Q: What does r²SCAN+rVV10 give for orthorhombic AlGaN2 (100) [wurtzite (11-20)] with a cubic CdF2 (110) overlayer?
A: The work of separation is 2.21 J/m², the shortest distance across is 1.75 Å and the interface dipole is -1.15 eV.

Task: estimate the r²SCAN+rVV10 result for cubic Lu2O3 (110) with a cubic TmAu (110) overlayer.
Answer: shortest distance across 2.14 Å and interface dipole 2.15 eV

Task: estimate the GGA-PBEsol result for Ti replacing Nb (next to 3 C) in Nb4Al2CN [P-3m1, No. 164] (1 in 16).
Answer: density of states within about 0.4 eV of the Fermi level 0.393 states/eV per atom

Task: estimate the r2SCAN meta-GGA result for Mo2Pd3Pt [Pmm2].
Answer: calculated band gap 0.00 eV